When monoclinic KSbP₂S₆(101̄) surface (space group P2₁) is calculated with DFT-r2SCAN, the surface ionization potential (IP) is 6.27 eV. We ran r2SCAN+U+rVV10 on monoclinic MnSnI₄ (space group C2/m) and found that its energy above the convex hull is 16 meV atom⁻¹, its mass per unit volume is 5.02 g/cm^3 and its E_form (SOC) is -0.650 eV atom⁻¹. We ran DFT-PBEsol on orthorhombic Ti₂CuAl₅ (space group Cmmm) and found that its lowest optical-branch frequency at the BZ center (negative for an imaginary mode) is 139.1 cm^-1, its electron-phonon coupling strength λ is 0.163 and its mean free path le of conduction electrons at room temperature is 17.00 nm. We ran DFT-r2SCAN on monoclinic RbGdP₄O₁₂ (space group P2₁/c) and found that its ΘCW is -0.074 K. We ran DFT-HSE06 on zirconium incorporated on the scandium sublattice (Zr(Sc)) in 2H-CuScO₂ and found that its (1−/1+) charge transition level above the VBM is 2.72 eV and its (1−/1+) charge transition level below the CBM is 0.94 eV. We ran DFT-r2SCAN on hexagonal VS(112̄0) surface (space group P6₃/mmc) (S termination above V) and found that its surface formation energy is 1.31 J m⁻². We ran r2SCAN+rVV10 on Im-3m Ta(110) on R-3 CaSnO3(10-14) and found that its minimum interfacial distance is 1.99 Å and its dipole-induced potential shift at the interface is 1.08 eV. When Si2GeSn (space group Pmm2) (+1.5% biaxial strain in the (001) plane) is calculated with DFT (LDA), the lowest optical-branch frequency at the BZ center (negative for an imaginary mode) is 73.57 cm^-1. When MgRuCuGa (space group Pmmm) is calculated with DFT-r2SCAN, the ρλ along the worst axis is 16.5 ×10⁻¹⁶ Ω m². When Re3OsN (space group P63mc) is calculated with DFT-r2SCAN, the shear elastic modulus is 236 GPa and the Young's modulus is 594 GPa. When F on S's site in NdSF (space group P4/nmm) is calculated with r2SCAN with HSE06 band edges (remark: further charges may be stable; 4f levels left out), the (0/1+) charge transition level above the VBM is 2.13 eV and the (0/1+) charge transition level below the CBM is 0.02 eV. When a BeAl₂O₄(010)/Ge(100) heterostructure is calculated with r2SCAN+rVV10 with HSE06 band edges, the band offset VBM(BeAl₂O₄) − VBM(Ge) is -4.80 eV and the band offset CBM(BeAl₂O₄) − CBM(Ge) is 2.93 eV. We ran DFT-r2SCAN on La4VOSe6 (space group P63mc) (at 300 K) and found that its median mean free path Λ of thermal energy carriers is 7.2 nm, its median group velocity vg of the heat carriers is 1.5 km s⁻¹ and its median lifetime of heat-carrying phonons is 4.4 ps. We ran SevenNet-0 (machine-learned potential) on orthorhombic LuCuOS (space group Cmme) and found that its Hill-averaged shear modulus GH is 28.00 GPa, its VRH-averaged elastic modulus E is 76.60 GPa, its VRH Poisson's ratio is 0.368, its polycrystalline longitudinal sound velocity is 4.192 km s⁻¹, its transverse wave speed cT in a polycrystalline solid is 1.917 km s⁻¹ and its elastic Debye temperature θD is 257.3 K. When a neutral vacancy on the sulfur sublattice (V(S)) in monoclinic Ag₂MgGeS₄ (space group Pc) is calculated with DFT-r2SCAN, the vacancy-induced change in total magnetic moment is 0.00 Bohr magnetons. When electron carriers in tetragonal Li₂TeO₄ (space group P4₁22) is calculated with r2SCAN with spin–orbit coupling, the Seebeck coefficient at 600 K and a carrier concentration of 1e+18 cm⁻³ is -525 μV K⁻¹, the Seebeck coefficient at 600 K and a carrier concentration of 1e+19 cm⁻³ is -328 μV K⁻¹, the Seebeck coefficient at 600 K and a carrier concentration of 1e+20 cm⁻³ is -149 μV K⁻¹ and the Seebeck coefficient at 600 K and a carrier concentration of 1e+21 cm⁻³ is -40 μV K⁻¹. When Ca2ZnWO6 (space group Fm-3m) is calculated with DFT-PBEsol, the VRH Poisson's ratio is 0.351, the polycrystalline longitudinal sound velocity is 6.211 km s⁻¹, the transverse wave speed cT in a polycrystalline solid is 2.973 km s⁻¹ and the elastic Debye temperature θD is 434.5 K. We ran HSE06 with spin–orbit coupling on electron carriers in orthorhombic SrGa₂Se₄ (space group Cccm) and found that its Seebeck coefficient at 600 K and a carrier concentration of 1e+18 cm⁻³ is -458 μV K⁻¹, its Seebeck coefficient at 600 K and a carrier concentration of 1e+19 cm⁻³ is -266 μV K⁻¹, its Seebeck coefficient at 600 K and a carrier concentration of 1e+20 cm⁻³ is -123 μV K⁻¹ and its Seebeck coefficient at 600 K and a carrier concentration of 1e+21 cm⁻³ is -46 μV K⁻¹. When spinel ZnSc₂Se₄(100) surface (a half layer of Zn termination above Sc₂Se₄, from the bulk band edges) is calculated with DFT-r2SCAN, the surface ionization potential (IP) is 5.89 eV. We ran DFT-r2SCAN on tetragonal Sc₂Pt₈As (space group P4/mmm) and found that its formation enthalpy is -0.94 eV atom⁻¹. When orthorhombic Y₄ZnGa₃ (space group Imm2) is calculated with DFT-r2SCAN, the principal component of the electric field gradient at the zinc site is 3.71 ×10²¹ V/m², the ηQ(Zn) is 0.48, the Zn quadrupolar coupling magnitude is 10.9 MHz and the highest nuclear quadrupole resonance frequency of zinc is 3.15 MHz. We ran DFT-r2SCAN on orthorhombic YRh₂Ga₃ (space group Cmcm) and found that its real permittivity ε′ at 633 nm is -7.7 and its ε2 at 633 nm is 17. When orthorhombic BaAg₂In₅(103) surface (space group Immm) (Ag termination above 2 In) is calculated with DFT-r2SCAN, the work function Φ is 3.81 eV. We ran DFT-r2SCAN on orthorhombic YSn₂ (space group Cmcm) and found that its vF,rms is 0.81 ×10⁶ m/s, its ω_log is 11 meV, its λ-weighted rms phonon frequency √⟨ω²⟩ is 13 meV, its λ⟨ω²⟩ is 74 meV², its phonon energy ħω where cumulative λ(ω) reaches λ/2 is 12 meV and its energy of the highest-frequency phonon mode is 23 meV. When carbon incorporated on the oxygen sublattice adjacent to tin incorporated on the gallium sublattice (C(O)–Sn(Ga)) in beta-Ga₂O₃ (space group C2/m) is calculated with PBE0 (remark: C_O–Sn_Ga(+5) may not be converged), the complex binding energy ((C(O)–Sn(Ga))[5+] from C(O)[4+] + Sn(Ga)[1+], isolated defects minus complex) is -0.99 eV. When the 1L-MoSe₂/ZrSiTe interface is calculated with r2SCAN+rVV10, the work of adhesion W_adh for rigid separation is 0.297 J m⁻², the interlayer distance is 3.56 Å, the work function Φ of the contact is 4.90 eV and the shift of the vacuum level caused by the 2D overlayer is 0.0565 eV. We ran DFT-PBEsol on neutral antisite aluminum on the tungsten sublattice (Al(W)) (next to 12 Al) in tetragonal TiW₂Al₅ (space group P4/mmm) (32-atom cell, from the pure elements) and found that its formation energy is 0.28 eV. When Sc4InSbN2 (space group P-6m2) is calculated with DFT-r2SCAN, the Sc 3d PDOS at EF (states/eV/Sc atom) is 0.74, the In 5s PDOS at EF (states/eV/In atom) is 0.034, the In 5p PDOS at EF (states/eV/In atom) is 0.20, the Sb 5s PDOS at EF (states/eV/Sb atom) is 0.016, the Sb 5p PDOS at EF (states/eV/Sb atom) is 0.37 and the N 2p PDOS at EF (states/eV/N atom) is 0.041. When FeB4 (space group Pnnm) is calculated with DFT-r2SCAN, the average linear TEC at T = 100 K is 1.2 ×10⁻⁶ K⁻¹, the average linear TEC at T = 200 K is 4.0 ×10⁻⁶ K⁻¹, the average linear TEC at room temperature is 6.1 ×10⁻⁶ K⁻¹, the average linear TEC at T = 400 K is 7.5 ×10⁻⁶ K⁻¹, the average linear TEC at T = 500 K is 8.3 ×10⁻⁶ K⁻¹ and the average linear TEC at T = 700 K is 9.1 ×10⁻⁶ K⁻¹. We ran DFT-r2SCAN on tetragonal Hf₂MnCo₂Al₅ (space group P4/mbm) and found that its free-carrier plasma frequency is 2.13 eV, its root-mean-square Fermi velocity is 2.40 ×10⁵ m/s, its ρλ is 30.6 ×10⁻¹⁶ Ω m², its smallest intraband plasma frequency is 2.08 eV, its maximum plasma energy ħω_p is 2.24 eV and its best-axis ρλ is 25.8 ×10⁻¹⁶ Ω m². When tetragonal Ni₆GaSb (space group P4/mmm) is calculated with DFT-r2SCAN, the shear elastic modulus is 87.7 GPa, the Young's modulus is 229 GPa, the Poisson ratio is 0.31, the mass per unit volume is 9.57 g/cm^3, the bulk modulus is 196 GPa and the universal anisotropy factor AU is 0.42. When tetragonal Ca₂Ni₃P₄ (space group P4̄m2) is calculated with DFT-r2SCAN, the Ni 3d orbital occupancy per atom is 8.9, the Ni 3d-band center vs. EF (occupied states) is -2.27 eV, the P 3p orbital occupancy per atom is 4.0 and the P 3p-band center vs. EF (occupied states) is -4.15 eV.